Q: What does r2SCAN+rVV10 give for amorphous Te-S-Si (30 at.% S and 20 at.% Si, balance Te) (remark: a learned potential made the glass)?
A: The vibrational contribution to the entropy at 300 K is 4.67 k_B per atom and the zero-point energy is 36.0 meV/atom.

Q: What does PET-MAD, harmonic, on a structure that the potential relaxed and DFT didn't give for Ta3N2 [No. 139]?
A: The MLIP ratio of the top to the bottom of the first phonon gap (1 if gapless) is 2.08, the EZP (ML potential) is 55.8 meV/atom and the MLIP vibrational entropy S_vib at 298 K is 120.5 J/(mol K).